Computed values

We ran r2SCAN+rVV10 on orthorhombic Y₂OTe₂ (space group Ibam, orthorhombic) and found that its compression modulus is 72 GPa.
When trigonal CuLaMgP₂ (space group P3m1, trigonal) (-2.4% biaxial strain in the (11-20) plane, other dimensions held) is calculated with r²SCAN, the energy relative to the unstrained structure is 15.37 meV per atom and the mean in-plane stress σ∥ (positive = tensile) is -5.251 GPa.
When orthorhombic RhCoSr₂O₅ (space group Cmc2₁, orthorhombic) is calculated with r2SCAN+U, the energy offset ΔE to the next same-spin valence band is 0.00 eV.
When Rb3LiHf11Te24 (space group P-1) is calculated with r2SCAN+rVV10, the average volume per atom is 34.1 Å3/atom.